DFT results

compound & space group & functional & result \\
\hline
YSeF & P-6m2, hexagonal & SevenNet-l3i5 (machine-learned potential) & unit cell volume (Z = 1) 55.45 Å³ \\
Zr₂Ta₂GaB₆ & P3m1, trigonal & DFT (r2SCAN) & conventional cell volume (Z = 1) 123.9 Å³; volume per atom 11.26 Å³ \\
AgAlSeS & I212121 & DFT (r2SCAN) & volume of the unit cell 364.2 Å³; number of formula units Z 4 \\
La₂HfRh₄As₃ & P-4m2, tetragonal & DFT (r2SCAN) & cell volume 191.0 Å³; number of formula units Z 1; volume per atom 19.10 Å³ \\
ScAg₂ & I4/mmm, tetragonal & PET-OMat-S (machine-learned potential) & unit-cell volume (Z = 2) 113.9 Å³ \\
K₂PdBr₆ & R-3, rhombohedral & r2SCAN+rVV10 & cell volume V (hexagonal axes) 790.0 Å³; number of atoms in the cell 27 \\
PtPdAgIn & Pmmm, orthorhombic & DFT (r2SCAN) & unit-cell volume (Z = 1) 66.49 Å³; volume per atom 16.62 Å³ \\
K2LiAgSe2 & P-4m2 & vdW-DF2 & conventional cell volume 165.6 Å³; number of atoms in the cell 6 \\
Hg₂PtI₆ & P-1, triclinic & r2SCAN+rVV10 & unit-cell volume 333.9 Å³; number of formula units Z 1 \\
matlockite-type BaClF & P4/nmm & vdW-DF-cx & unit cell volume (6 atoms) 136.4 Å³ \\
Cu₂C₂N₂TeS & Pm, monoclinic & DFT-PBEsol & unit-cell volume 156.0 Å³; number of formula units Z 1; volume per atom 19.51 Å³ \\
Ag₂HgGeSe₄ & I-42m, tetragonal & AM05 & unit cell volume 355.7 Å³; number of atoms in the cell 16 \\
Mg₅Zn & P4/mmm, tetragonal & DFT (r2SCAN) & cell volume (6 atoms) 125.7 Å³; volume per atom 20.95 Å³ \\
Th2Al & I4/mcm & DFT-PBEsol & volume of the unit cell 324.5 Å³; number of formula units Z 4 \\
Rb₄DyHo₃Se₈ & R-3m, rhombohedral & r2SCAN+rVV10 & unit cell volume (hexagonal axes, 48 atoms) 1428 Å³ \\
K₆Hg₃O & C2/m, monoclinic & hybrid DFT (HSE06) & volume of the unit cell (20 atoms) 788.7 Å³ \\
LaLu(BO₃)₂ & P-1, triclinic & DFT (r2SCAN) & cell volume V 238.6 Å³; number of formula units Z 2 \\
BaSr₂Ca & Pmm2, orthorhombic & DFT (r2SCAN) & unit cell volume 221.2 Å³; number of atoms in the cell 4 \\
NbIrSi & F-43m, cubic & MS-B86bl & volume of the unit cell 206.0 Å³; number of atoms in the cell 12 \\
V₂B₂C & R-3m, rhombohedral & DFT-PBEsol & unit-cell volume (hexagonal axes) 122.0 Å³; number of atoms in the cell 15 \\
TaNb₂W₃ & P1, triclinic & DFT-PBEsol & unit cell volume 197.9 Å³; number of atoms in the cell 12; volume per atom 16.49 Å³ \\
K₂HfTaO₆ & Fm-3m, cubic & DFT-PBEsol & unit cell volume (Z = 4) 536.6 Å³ \\
Sc8BiSb3S4 & Fmm2 & PET-OMAD-S (machine-learned potential) & volume of the conventional unit cell (Z = 4) 1360 Å³ \\
LaRh2Zn5 & Immm & DFT-PBEsol & cell volume 271.1 Å³; number of atoms in the cell 16 \\
MgHf₃Zn₂Al₁₈ & Pmm2, orthorhombic & DFT (r2SCAN) & unit-cell volume (24 atoms) 394.6 Å³; volume per atom 16.44 Å³ \\
LiAlSe2 & Pna21 & r2SCAN+rVV10 & unit cell volume (Z = 4) 367.5 Å³ \\
cristobalite-type BPO₄ & - & DFT (r2SCAN) & volume of the conventional unit cell 126.1 Å³; number of formula units Z 2; volume per atom 10.51 Å³ \\
Ga3InP3As & P1 & PET-OMat-S (machine-learned potential) & volume of the conventional unit cell 183.3 Å³; number of formula units Z 1 \\
Ni₂AuSn₄ & R-3m, rhombohedral & DFT (r2SCAN) & volume of the conventional unit cell (hexagonal axes, 21 atoms) 413.5 Å³ \\
Al₆PAs₂Sb₃ & Pm, monoclinic & DFT-PBE & volume of the unit cell (12 atoms) 314.3 Å³; volume per atom 26.19 Å³ \\
Al2S3 & R3 & DFT-PBEsol & volume of the conventional unit cell (hexagonal axes) 627.4 Å³; number of formula units Z 6; volume per atom 20.91 Å³ \\
Fe₂CoSn₃ & Cmmm, orthorhombic & DFT-PBEsol & cell volume 201.4 Å³; number of formula units Z 2; volume per atom 16.78 Å³ \\